{"compound": "ScIr3B", "space_group": "Pm-3m", "method": "PBEsol+SOC", "RMS Fermi speed [×10⁶ m/s]": 0.44, "logarithmic average phonon frequency ω_log [meV]": 13, "Allen–Dynes root-mean-square phonon frequency ω_2 [meV]": 19, "λ⟨ω²⟩ [meV²]": 130, "energy below which phonons contribute 50% of the EPC constant λ [meV]": 12, "highest phonon energy ħω_max [meV]": 97}